Simulation summary

Compound, Symmetry, System, experiment, Theory, Result
K2TcI6, I4/m, -, -, r²SCAN+rVV10, crystallographic density Dx 4.54 g/cm³; cohesive energy 2.81 eV/atom
Y2FeO5, C2, -, -, r²SCAN+U, crystallographic density Dx 5.08 g/cm³; energy relative to competing phases 50 meV/atom
Rb4CrO(CO3)2(HCO3), Pm, -, -, r²SCAN+U, crystallographic density Dx 3.47 g/cm³
AgNaSe, Fddd, non-spin-polarized, -, r²SCAN+rVV10, crystallographic density Dx 4.54 g/cm³; cohesive energy 2.99 eV/atom
VMnAc2O6, C2/m, -, -, r²SCAN+U, crystallographic density Dx 8.38 g/cm³; energy relative to competing phases 6 meV/atom
LaIr2Ge2, I4/mmm, -, -, r²SCAN, crystallographic density Dx 11.86 g/cm³; energy relative to competing phases 10 meV/atom; cohesive energy 6.05 eV/atom; density of states at the Fermi level 0.31 per eV per atom
NaAsP2S6, R3, -, -, r²SCAN, crystallographic density Dx 2.52 g/cm³; cohesive energy 3.29 eV/atom
K2SiSb2, Ibam, -, -, r²SCAN+rVV10, crystallographic density Dx 3.28 g/cm³; energy relative to competing phases 59 meV/atom; cohesive energy 2.85 eV/atom
HfBBi, P-3m1, -, -, r²SCAN+rVV10, crystallographic density Dx 11.73 g/cm³; energy relative to competing phases 48 meV/atom; cohesive energy 5.78 eV/atom; density of states at the Fermi level 0.24 per eV per atom
Nd2CsTe6, I4/mmm, -, -, r²SCAN+rVV10, crystallographic density Dx 6.34 g/cm³; density of states at the Fermi level 0.17 per eV per atom
Cu2AgS2, P-421m, -, -, r²SCAN, crystallographic density Dx 5.92 g/cm³; energy relative to competing phases 43 meV/atom; cohesive energy 3.50 eV/atom; density of states at the Fermi level 0.81 per eV per atom
Pb7S2Br10, Pm, -, "Pb7S2Br10 (hexagonal, P63/m): density 6.817 g/cm³ (calculated from X-ray cell)", r²SCAN+rVV10, crystallographic density Dx 6.87 g/cm³; energy relative to competing phases 9 meV/atom; cohesive energy 3.21 eV/atom
PdMn2H, I-4m2, -, -, r²SCAN, crystallographic density Dx 7.54 g/cm³; energy relative to competing phases 84 meV/atom; cohesive energy 3.44 eV/atom; density of states at the Fermi level 0.34 per eV per atom
L12 TaRh3, Pm-3m, -, a = 3.86 Å (L1_2), PBEsol, crystallographic density Dx 14.29 g/cm³; nearest-neighbor distance averaged over all atoms 2.720 Å; unit-cell edge length a 3.846 Å; average nearest-neighbor distance at the 12-coordinate Rh site 2.720 Å
PbTe, P63/mmc, -, "PbTe (Fm-3m): density 8.16 g/cm³ (300 K), cohesive energy 465 kJ/mol, or 2.41 eV per atom (heats of formation)", r²SCAN+rVV10, crystallographic density Dx 8.06 g/cm³; energy relative to competing phases 14 meV/atom; cohesive energy 3.26 eV/atom
ZnAg2Cl6, C222, -, -, r²SCAN+rVV10, crystallographic density Dx 3.92 g/cm³; energy relative to competing phases 22 meV/atom; cohesive energy 2.60 eV/atom; density of states at the Fermi level 0.21 per eV per atom
CrCo2AsO6, R3, -, -, r²SCAN+U, crystallographic density Dx 5.71 g/cm³
potassium cadmium trichloride, Pnma, -, density 3.33 g/cm³ (E24), PBE, crystallographic density Dx 3.13 g/cm³; energy relative to competing phases -9 meV/atom; cohesive energy 2.68 eV/atom
Ga2Au2Y, I4/mmm, -, -, r²SCAN, crystallographic density Dx 10.56 g/cm³; cohesive energy 3.97 eV/atom; density of states at the Fermi level 0.41 per eV per atom
Pd2CaP2, I4/mmm, -, -, r²SCAN, crystallographic density Dx 6.28 g/cm³; cohesive energy 4.34 eV/atom; density of states at the Fermi level 0.348 per eV per atom
barium sulfate, I-42m, -, "BaSO4 (Pnma): cohesive energy 2929 kJ/mol (298 K, standard enthalpy of atomisation); BaSO4 (orthorhombic, Pnma): density 4.5 g/cm³ (298 K)", r²SCAN, crystallographic density Dx 3.88 g/cm³; energy relative to competing phases 48 meV/atom; cohesive energy 5.13 eV/atom
B2 TcTi, -, -, "a = 3.11 Å (CsCl type, annealed at 700 °C, X-ray diffraction)", PBEsol, crystallographic density Dx 8.395 g/cm³; nearest-neighbor distance averaged over all atoms 2.656 Å; unit-cell edge length a 3.066 Å; average nearest-neighbor distance at the 8-coordinate Tc site 2.656 Å
IrY2I2, P-3m1, -, -, r²SCAN+rVV10, crystallographic density Dx 6.68 g/cm³; cohesive energy 5.05 eV/atom; density of states at the Fermi level 0.565 per eV per atom
HfCuGa, P63/mmc, -, -, r²SCAN, crystallographic density Dx 10.80 g/cm³; cohesive energy 4.79 eV/atom; density of states at the Fermi level 0.62 per eV per atom